Q: What does r²SCAN give for cubic dititanium carbide?
A: The crystal density is 4.47 g/cm³, the decomposition energy (negative if stable) is 5 meV/atom, the cohesive energy per atom is 6.41 eV atom⁻¹ and the electronic DOS g(E$_{F}$) is 0.38 per eV per atom.

Q: What does r²SCAN give for NbPa$_{3}$S$_{4}$ (Pm$\bar{3}$m, no. 221)?
A: The crystal density is 9.60 g/cm³, the decomposition energy (negative if stable) is 111 meV/atom, the cohesive energy per atom is 6.18 eV atom⁻¹ and the electronic DOS g(E$_{F}$) is 1.03 per eV per atom.

Q: What does r²SCAN give for Al$_{6}$Cd$_{2}$S$_{9}$Se$_{2}$ (P1, no. 1)?
A: The crystal density is 3.15 g/cm³, the decomposition energy (negative if stable) is 13 meV/atom and the cohesive energy per atom is 4.05 eV atom⁻¹.

Experiment gives BaMg(CO3)2 (norsethite, R32) a density of 3.838 g/cm³ (powder, X-ray density).
Q: What does r²SCAN give for barium magnesium carbonate (P2$_{1}$/m, no. 11)?
A: The crystal density is 3.92 g/cm³ and the cohesive energy per atom is 5.90 eV atom⁻¹.